PBEsol predicts that VInBiF₆ (#143) (remark: doubtful: two programs disagree under PBEsol) has a unit-cell volume of 151.4 Å³ and a number of formula units Z of 1. EAM (force field) predicts that Fe2PtCo (Pmmm) has a unit-cell volume of 47.75 Å³, a number of formula units Z of 1 and a volume per atom of 11.94 Å³.